Task: estimate the r²SCAN+rVV10 result for rhombohedral PdCoO2(0001)/cubic Al(111).
Answer: ideal work of separation (W_sep) 6.11 J m-2, shortest distance across the interface 2.48 angstrom and work function difference (film minus the substrate) 0.429 eV

Task: estimate the r²SCAN+rVV10 with HSE06 band edges result for the cubic Li2S(111)/orthorhombic Ta3N5(001) interface.
Answer: valence-band edge of the film above that of the substrate -0.780 eV and conduction-band edge of the film above that of the substrate 1.31 eV

Q: What does r²SCAN give for TmOs2 (P63/mmc)?
A: The shear modulus μ is 51 GPa and the elastic modulus (E) is 143 GPa.

Task: estimate the r²SCAN with HSE06 band edges result for a magnesium substitutional on gallium in Cu3GaAl2Se6 (C2).
Answer: (0/-) level relative to the valence band maximum 0.08 eV and (0/-) level's depth below the conduction band minimum 1.83 eV

Q: What does r²SCAN+rVV10 give for BaSrS2 (R-3m) (at 300 K)?
A: The 100 × F_cubic/F_harmonic at classical thermal displacements is 19, the percentage share of four-phonon interactions in the scattering of heat-conducting phonons is 7 and the Wigner coherence term as a percentage of total κL is 1.

Q: What does PBEsol give for BiInSe2 (R-3m)?
A: The calculated bandgap energy is 0.00 eV.

Q: What does r²SCAN give for Zr12TiIn3 (P4/mmm)?
A: The Zr 4d PDOS at EF (states/eV/Zr atom) is 0.92, the Ti 3d PDOS at EF (states/eV/Ti atom) is 1.14, the In 5s PDOS at EF (states/eV/In atom) is 0.028 and the In 5p PDOS at EF (states/eV/In atom) is 0.28.

Task: estimate the r²SCAN+U+rVV10 result for Li2MoCl6 (R-3).
Answer: me* in the ab plane 2.2 m_0 and electron effective mass along [001] 2.0 m_0